Computed values

Within DFT (r2SCAN), Y<sub>3</sub>NiAlS<sub>7</sub> (yttrium nickel aluminum sulfide) (No. 173) is found to have an isochoric heat capacity (50 K) of 59 J/(mol K), an isochoric heat capacity (100 K) of 154 J/(mol K), an isochoric heat capacity (200 K) of 240 J/(mol K), an isochoric heat capacity (298 K) of 269 J/(mol K), an isochoric heat capacity (600 K) of 292 J/(mol K) and an isochoric heat capacity (1000 K) of 296 J/(mol K).

the Mn-Al compound MnAl<sub>2</sub> (No. 123) was studied in PBEsol+DMFT, where its electronic heat capacity coefficient γ equals 19.083 mJ/(mol K²).